DFT results

AM05 gives mercury at the zinc position (Hg_Zn) in ScHf₂Rh₄Zn (R-3m, no. 166) (1 in 4) a density of states within about 0.4 eV of the Fermi level of 0.566 states/eV per atom.
HISS gives a neutral vacancy on the magnesium sublattice (V_Mg) in CaMg₆Y₂ (P-31m, no. 162) (54-atom cell) a density of states within about 0.4 eV of the Fermi level of 0.660 states/eV per atom.
optB86b-vdW predicts that Pd₄Ge (P2/m, no. 10) has a density of states within about 0.4 eV of the Fermi level of 0.516 states/eV per atom.
optB88-vdW predicts that Cr₇Co (Im-3m, no. 229) (far pair) (remark: doubtful) has a density of states within about 0.4 eV of the Fermi level of 0.666 states/eV per atom, a spin polarisation near the Fermi level of 32.10 %, a net spin moment of the cell of 5.955 μB and a largest spin moment on one atom of 1.534 μB.
GGA-PBEsol predicts that neutral antisite molybdenum on the hafnium sublattice (Mo_Hf) in ScHfMo₄ (F-43m, no. 216) (24-atom cell) has a density of states within about 0.4 eV of the Fermi level of 0.700 states/eV per atom.
r2SCAN+SOC predicts that Y3GaO (Pm-3m) has a density of states within about 0.4 eV of the Fermi level of 0.581 states/eV per atom.
HSE predicts that La₂Pd₃Zn₆ (P31m, no. 157) has a density of states within about 0.4 eV of the Fermi level of 0.421 states/eV per atom.
GGA-PBEsol predicts that Zr₆In₃C₂As (Cm, no. 8) has a density of states within about 0.4 eV of the Fermi level of 0.501 states/eV per atom, a shear modulus (Hill average) of 66.97 GPa, a Young's modulus (Hill average) of 167.4 GPa, a highest zone-centre vibration of the computed cell of 545.4 cm⁻¹, an energy of mixing from Zr2InAs and Zr2InC in the R3m structure of 56.17 meV/atom and a Poisson's ratio (Hill average) of 0.249.